Calculated properties

At the PBEsol level, tetragonal aluminum selenide (Al<sub>2</sub>Se<sub>5</sub>) [I4/m] shows an average volume per atom of 24 Å3/atom.
At the r2SCAN+U level, monoclinic K<sub>3</sub>Cr(CO<sub>3</sub>)(PO<sub>4</sub>) [P2<sub>1</sub>/m] shows a heat of formation of -2.2 eV/atom.
At the r²SCAN level, TaCr2B6 [P6/mmm] shows a N(E<sub>F</sub>) of 0.23 per eV per atom.
According to HSE06, orthorhombic titanium molybdenum palladium germanide (Ti<sub>2</sub>MoPd<sub>3</sub>Ge<sub>3</sub>) [Amm2] has an average DOS within approximately ±0.2 eV of the Fermi level of 0.482 states/eV per atom.
At the BEEF-vdW level, tetragonal hafnium tin oxide (HfSnO<sub>4</sub>) [I4<sub>1</sub>/a] (remark: doubtful: the cell and its end members may not have kept one structure) shows a formation energy referenced to the P42/nmc phases of HfO<sub>2</sub> and SnO<sub>2</sub> of -18.55 meV atom⁻¹.
At the r²SCAN level, monoclinic Mg-Ag-In compound MgAg<sub>4</sub>In [C2/m] shows a shear modulus of elasticity of 18.6 GPa, a modulus of elasticity in tension of 52.2 GPa, a Poisson's ratio ν of 0.40, a density of 8.68 g/cm3, a bulk modulus of 86.4 GPa and a universal elastic anisotropy index of 51.
At the r²SCAN level, trigonal InAl<sub>3</sub>N<sub>2</sub>As<sub>2</sub> [P3m1] shows a lowest Γ-point phonon frequency excluding acoustic modes (imaginary reported as negative) of 53.07 cm^-1.
At the HSE06 level, cubic lithium zirconium iridium silicide (LiZrIrSi) [F-43m] shows a calculated band gap of 2.2 eV.
According to r2SCAN+SOC, SrAl2Zn2Ga2 [R-3m] (remark: doubtful: it includes the strain energy of another functional's geometry) has a heat of formation of -0.2 eV/atom.
At the r²SCAN level, monoclinic Sr-Pd-Ga compound SrPd<sub>3</sub>Ga<sub>9</sub> [C2/m] shows an energy width ΔE of the hyperbolic window of 0.00 eV and an average imaginary part of the interband relative permittivity (800–2500 nm) of 65.
According to PBEsol, Hf2WAg [P4/mmm] has a Debye temperature Θ<sub>D</sub> from the average sound velocity of 242.3 K.
According to r²SCAN, tetragonal Ti-Rh compound Ti<sub>2</sub>Rh [I4/mmm] has a root-mean-square displacement of Ti along one axis at 298 K of 0.062 Å and a root-mean-square displacement of Rh along one axis at 298 K of 0.064 Å.
At the r2SCAN+rVV10 level, monoclinic cesium thulium telluride (Cs<sub>3</sub>Tm<sub>11</sub>Te<sub>18</sub>) [C2/m] (remark: 4f levels left out) shows a ΔE<sub>hull</sub> of 0.0 meV atom⁻¹, a density of 6.66 g/cm3 and a ΔH<sub>f</sub> (incl. SOC) of -1.636 eV/atom.
According to r²SCAN, monoclinic Sr-Ir-Sn compound SrIrSn [C2/m] has a B<sub>0</sub> of 52 GPa.
According to r2SCAN+rVV10, monoclinic barium lanthanum aluminum antimonide (Ba<sub>2</sub>LaAl<sub>2</sub>Sb<sub>4</sub>) [C2/m] has an imaginary part of the interband dielectric function at 0.5 eV of 8.8, an imaginary part of the interband dielectric function at 0.75 eV of 7.3, an imaginary part of the interband dielectric function at 1 eV of 4.8, an imaginary part of the interband dielectric function at 1.25 eV of 5.0, an imaginary part of the interband dielectric function at 1.5 eV of 6.5 and an imaginary part of the interband dielectric function at 2 eV of 9.6.
According to r²SCAN, rhombohedral La-Sc-Al compound La<sub>2</sub>ScAl<sub>3</sub> [R-3m] has a V<sub>zz</sub>(La) of 10.0 ×10²¹ V/m², an asymmetry parameter of the electric field gradient at La of 0.00, a magnitude of the La quadrupole coupling constant of 49.9 MHz, a highest nuclear quadrupole resonance frequency of lanthanum of 10.7 MHz, a V<sub>zz</sub>(Sc) of -1.41 ×10²¹ V/m² and an asymmetry parameter of the electric field gradient at Sc of 0.00.